Within r2SCAN, TaGaBa2O6 in Fm-3m, No. 225 (remark: without LO-TO splitting) is found to have an ω_max(Γ) of 789 cm-1.

A dilute Co dopant in A15 AlNb3 in Pm-3n, No. 223 was studied in r2SCAN (remark: it replaces Al), where its enthalpy of solution at saturation equals 0.07 eV, its solute relaxation volume equals -4.7 Å³ per solute atom and its impurity moment μ_imp equals 1.2 μ_B.